formula; symmetry; case; theory; average lattice thermal conductivity at 600 K from the Boltzmann transport equation with r2SCAN [W/m-K]; worst-direction phonon thermal conductivity kph at 600 K (Boltzmann transport, r2SCAN) [W/m-K]; κph anisotropy ratio (max/min, 600 K, r2SCAN-BTE); mean ratio of phonon line width to phonon frequency at 600 K (DFT-BTE, r2SCAN) [%]; off-diagonal fraction κOD/κL at 600 K (BTE, r2SCAN) [%]
orthorhombic Sr2Ge; Pnma; temperature: 600; Boltzmann equation in r2SCAN; 0.71; 0.68; 1.10; 5.75; 33.70